Calculated properties

According to r2SCAN+rVV10, MgSnP2 (magnesium tin phosphide) (P-4m2, #115) (temperature: 300) has a c-axis phonon thermal conductivity κph at T = 300 K (Boltzmann transport equation, r²SCAN meta-GGA) of 22.10 W m⁻¹ K⁻¹ and a κL enhancement of the isotopically pure crystal over natural abundance at 300 K in r2SCAN with van der Waals interactions of 6.9 %.